Calculated properties

| crystal | space group | functional | result |
|---|---|---|---|
| Cu₂MgIn₂S₅ (copper magnesium indium sulfide) | Cm | DFT-HSE06 | unit cell volume (20 atoms) 436.0 Å³ |
| Mn₂UNpO₈ (manganese uranium neptunium oxide) | Cmmm | r2SCAN+U | unit cell volume (Z = 2) 311.0 Å³; volume per atom 12.96 Å³ |